First-principles data

compound  symmetry  theory  result
tetragonal Ca8Mg2NiPt  P422, #89  DFT-r2SCAN  volume of the unit cell 369.1 Å³; number of atoms in the cell 12
hexagonal PbS (lead(II) sulfide)  P63/m, #176  DFT-PBE  volume of the unit cell 615.8 Å³; number of formula units Z 8
cubic In2O (indium(I) oxide)  Pn-3m, #224  DFT (LDA)  volume of the unit cell 126.6 Å³; number of formula units Z 2; volume per atom 21.10 Å³
orthorhombic CoFeAlO4  Imma, #74  DFT-PBE  volume of the unit cell 284.8 Å³; number of formula units Z 4
cubic gallium(III) phosphide  -  DFT (LDA)  volume of the unit cell (Z = 4) 157.7 Å³
monoclinic Zr2TiSnTe8  P2/m, #10  DFT (LDA)  volume of the unit cell (Z = 1) 347.2 Å³; volume per atom 28.93 Å³
tetragonal ZrCoNi6  P4/mmm, #123  MACE-MPA-0 (machine-learned potential)  volume of the unit cell 97.24 Å³; number of atoms in the cell 8; volume per atom 12.15 Å³
monoclinic MgCdHgTe3  Cm, #8  MACE-MPA-0 (machine-learned potential)  volume of the unit cell (Z = 2) 434.1 Å³
tetragonal Sr2ZrSnO6  P4/mmm, #123  rigid-ion Morse (force field)  volume of the unit cell (10 atoms) 139.3 Å³
Hf3TiO8  P-43m  TM  volume of the unit cell 127.9 Å³; number of formula units Z 1; volume per atom 10.66 Å³
tetragonal Pb4S2SeTe  I-4m2, #119  DFT-PBE  volume of the unit cell 481.1 Å³; number of formula units Z 2
tetragonal Zr3RuC  P4/mmm, #123  DFT-PBEsol  volume of the unit cell 82.65 Å³; number of formula units Z 1